Computed values

Within PET-OMAD-S (machine-learned potential), BaMg₂H₆ [P4/mmm, tetragonal] is found to have a unit cell volume (9 atoms) of 122.1 Å³. SiGeO₄ [I4̄, tetragonal] was studied in rigid-ion Morse (force field) (remark: doubtful), where its unit cell volume equals 226.4 Å³, its number of formula units Z equals 2 and its volume per atom equals 18.86 Å³. Zr₄CuGa [I422, tetragonal] was studied in r2SCAN, where its unit cell volume equals 235.4 Å³ and its number of atoms in the cell equals 12. Within r2SCAN+D4, LiBiO₂ [C2/c, monoclinic] is found to have a unit cell volume (32 atoms) of 459.2 Å³. ZnSiN₂ [P3m1, trigonal] was studied in vdW-DF-cx, where its unit cell volume (4 atoms) equals 42.35 Å³ and its volume per atom equals 10.59 Å³. Z-phase CrTaN was studied in r2SCAN, where its unit cell volume equals 66.72 Å³ and its number of formula units Z equals 2. LaNi₈P₂₄ [Pm3̄, cubic] was studied in r2SCAN, where its unit cell volume equals 485.4 Å³ and its number of atoms in the cell equals 33. Within r2SCAN, KBiSTe [P21/m] is found to have a unit cell volume of 255.6 Å³ and a number of formula units Z of 2. LiZn₂GaCd [I4̄m2, tetragonal] was studied in r2SCAN, where its unit cell volume (Z = 2) equals 194.6 Å³. Lu₂CuO₄ [Cmce, orthorhombic] was studied in r2SCAN, where its unit cell volume equals 335.2 Å³, its number of formula units Z equals 4 and its volume per atom equals 11.97 Å³. Ge3N4 [P31c] was studied in PBE, where its unit cell volume equals 358.7 Å³, its number of formula units Z equals 4 and its volume per atom equals 12.81 Å³. Sn₂PbSiO₈ [C2/m, monoclinic] was studied in r2SCAN, where its unit cell volume (24 atoms) equals 270.4 Å³ and its volume per atom equals 11.27 Å³. Cs2RbFeF5 [P4/mbm] was studied in PBE+U, where its unit cell volume (18 atoms) equals 429.1 Å³ and its volume per atom equals 23.84 Å³. MgPb₂SnSe₄ [P2/m, monoclinic] was studied in LC-ωPBE, where its unit cell volume (Z = 1) equals 209.5 Å³. MgCdSSe [P3m1, trigonal] was studied in r2SCAN, where its unit cell volume (4 atoms) equals 103.1 Å³ and its volume per atom equals 25.78 Å³. Within SCAN+rVV10, Ba₄H₄ICl₃ [I4mm, tetragonal] is found to have a unit cell volume (24 atoms) of 586.4 Å³.